intermetallic CoZn2In (P2_1, #4) | r2SCAN (remark: the magnetic order is undecided) | maximum local magnetic moment: 1.73 μ_B | spontaneous magnetization: 0.28 T | spin polarization ratio at the Fermi energy (absolute value): 16 % | FM stabilisation energy against the most favourable competing order: 0.0 meV per magnetic atom
Cs2H2F (C2/m, #12) | r2SCAN+rVV10 | m_h at 12° to the (001) plane normal: 1.6 m0 | effective hole mass parallel to b: 5.4 m0 | hole effective mass at 12° from the a axis: 15 m0
Mg2Ir5AlP2 (P4/mbm) | r2SCAN | iridium 5d occupation number per atom: 8.1 | centre of gravity of the occupied Ir 5d states with respect to the Fermi energy: -3.44 eV | aluminum 3p occupation number per atom: 2.4 | centre of gravity of the occupied Al 3p states with respect to the Fermi energy: -4.20 eV | phosphorus 3p occupation number per atom: 3.5 | centre of gravity of the occupied P 3p states with respect to the Fermi energy: -6.80 eV
intermetallic Ti2IrAl3 (P6_3/mmc, #194) | r2SCAN | interband contribution to ε_2 at 0.5 eV: 50 | interband contribution to ε_2 at 0.75 eV: 43 | interband contribution to ε_2 at 1 eV: 40 | interband contribution to ε_2 at 1.25 eV: 31 | interband contribution to ε_2 at 1.5 eV: 24 | interband contribution to ε_2 at 2 eV: 24
intermetallic DyTl3 (Pm-3m, #221) | r2SCAN | mean atoms-in-molecules (AIM) charge on Dy: 1.46 e | mean atoms-in-molecules (AIM) charge on Tl: -0.49 e
Cd2B2O5 (P-1, #2) | r2SCAN | C11: 138 GPa | C12: 78.7 GPa | C13: 101 GPa | C22: 170 GPa | C23: 97.2 GPa | C33: 210 GPa
SrW2O6 (strontium tungsten oxide) (C2/m, #12) | r2SCAN+U | N_V (300 K): 3.1e+20 per cm³ | VB1–VB2 splitting in the spin channel of the VBM: 0.15 eV | magnitude of the VBM offset between spin channels: 2.33 eV
ordered InSe0.5S0.5 (P3m1, #156) | HSE06 with spin–orbit coupling | n_i at 600 K: 9.1e+14 per cm³ | n_i at 900 K: 5.8e+16 per cm³
C15H10CsNO5 (P2_1, #4) | r2SCAN+rVV10 | E above hull: 180 meV atom⁻¹ | cohesive energy (E_coh): 5.37 eV/atom | theoretical density: 2.09 g/cm3
ErZnAsO (P4/nmm) | HSE06 | largest principal value of the lattice thermal conductivity tensor at 300 K (HSE06, phonon BTE): 6.96 W m-1 K-1
NbCo2Zn (Fm-3m), +2.4% biaxial strain in the (001) plane | r2SCAN | V/N: 13.0 Å³/atom
intermetallic Sc2AgSn (Fm-3m, #225) | r2SCAN | L* value: 72 | CIELAB a*: 4 | CIELAB b*: 3 | C* value in CIELAB color space: 5
Ta2Rh3Pt3 (Pmmm) | r2SCAN | G: 141 GPa | Young modulus: 363 GPa | transverse contraction ratio: 0.29 | theoretical density: 17.4 g/cm3 | bulk modulus: 289 GPa | universal anisotropy: 0.26
intermetallic HfZrAl (P6_3/mmc, #194) | PBEsol | c33: 201.4 GPa | c44: 63.55 GPa | unscreened plasma energy averaged over polarisation directions: 4.015 eV | in-plane Drude plasma frequency: 3.604 eV | Drude plasma energy ħω_p along the c axis: 4.732 eV | direction-averaged ρλ: 11.43 10⁻¹⁶ Ω m²
Cu2Sr3O4F2 (I4/mmm, #139) | r2SCAN | bulk modulus: 107 GPa
Ba3AlB3O9 (R-3, #148) | r2SCAN | average on-site force constant of Ba: 119 N/m | average on-site force constant of Al: 263 N/m | average on-site force constant of B: 599 N/m | average on-site force constant of O: 301 N/m
Ba2MnO3 (barium manganese oxide) (Immm, #71) | HSEsol | calculated band gap: 0.00 eV
YHI2 (R3m) | HSE06 | calculated smallest valence-to-conduction band separation at the same k-point: 3.92 eV | calculated electronic band gap E_g with SOC included: 3.44 eV | calculated smallest direct gap including spin–orbit coupling (SOC): 3.75 eV
Hg2CuBS4 (I-4, #82) | HSE06 with spin–orbit coupling | n_i at 900 K: 2.1e+16 per cm³
K2LaCl5 (Pnma) | r2SCAN+rVV10 | average on-site force constant of K: 32 N/m | average on-site force constant of La: 147 N/m | average on-site force constant of Cl: 53 N/m
BiAlRhO6 (bismuth aluminum rhodium oxide) (P-31c, #163) | r2SCAN | average vibrational frequency of the bismuth atoms: 127 cm^-1 | average vibrational frequency of the aluminum atoms: 383 cm^-1 | average vibrational frequency of the rhodium atoms: 273 cm^-1 | average vibrational frequency of the oxygen atoms: 442 cm^-1
NaScO2(0001)/K2S(111) interface | r2SCAN+rVV10 | work per unit area to separate the interface into two free surfaces: 0.99 J/m² | shortest interfacial contact distance: 2.55 Å | interface dipole barrier: -1.99 eV
Sr3GdCoO6 (strontium gadolinium cobalt oxide) (R-3c, #167) | r2SCAN+U | V/N: 13.9 Å³/atom
Mo2ScS4Cl3 (P312, #149) | r2SCAN+rVV10 | magnetization M: 0.00 μB/atom